First-principles data

YFeO3 (space group R-3c) | r²SCAN | magnetic moment per formula unit: 0.00 μB
TaMo4C (space group P4/nmm) | r²SCAN | net moment: 0.00 μB per formula unit